## CaHgO2 (R-3m), p-type transport
r²SCAN+SOC results
Seebeck coefficient S at T = 600 K and doping concentration 1e+18 cm⁻³: 688 μV/K
Seebeck coefficient S at T = 600 K and doping concentration 1e+19 cm⁻³: 491 μV/K
Seebeck coefficient S at T = 600 K and doping concentration 1e+20 cm⁻³: 301 μV/K
Seebeck coefficient S at T = 600 K and doping concentration 1e+21 cm⁻³: 147 μV/K

## MgZr2Al (P4/mmm)
r²SCAN results
unscreened free-electron (Drude) plasma energy: 3.77 eV
lowest bare plasma energy over all polarisations: 2.13 eV
lowest plasmon energy: 15.39 eV
LSPR quality factor −ε′/ε″ (λ = 633 nm): 0.06
solar absorptance at zero transmittance: 43 %
daylight transmittance of a 10 nm film: 23 %

## NiMn2S4 (Fd-3m)
r²SCAN results
Vzz(Ni): 0.00 ×10²¹ V/m²
Vzz(Mn): 0.13 ×10²¹ V/m²
manganese electric field gradient (EFG) asymmetry parameter: 0.00
size of the Mn NMR quadrupolar coupling CQ: 1.04 MHz
highest zero-field quadrupole resonance frequency of the Mn nuclei: 0.312 MHz
Vzz(S): 1.21 ×10²¹ V/m²

## Sc2GeP (R-3m)
r²SCAN results
hyperbolic window width: 0.07 eV
mean imaginary part of the interband dielectric function from 800 to 2500 nm: 21

## Cs3MgBr5 (I4/mcm)
r²SCAN+rVV10 results
in-plane electron effective mass m*ab: 0.37 m₀
electron m* (∥ c): 0.35 m₀

## LiBeSb (P63mc), for T = 300 K
r²SCAN results
frequency at 50% cumulative lattice thermal conductivity: 80 1/cm
frequency at 90% cumulative lattice thermal conductivity: 109 1/cm

## Cs2RbSr2Cl7 (I4/mmm)
r²SCAN+rVV10 results
electron DOS mass mde: 0.45 m₀
effective conduction band density of states (300 K): 7.5e+18 cm⁻³
energy distance from the lowest conduction band to the next: 0.62 eV
mh*: 6.7 m₀
valence band DOS mass: 8.4 m₀
effective density of states at the valence band edge at 300 K: 6.1e+20 cm⁻³

## C10H13NO4 (P-1)
r²SCAN+rVV10 results
dNN(H–N): 1.01 Å
dNN(C–H): 1.09 Å
dNN(C–O): 1.22 Å
dNN(C–N): 1.31 Å
NN C–C separation: 1.41 Å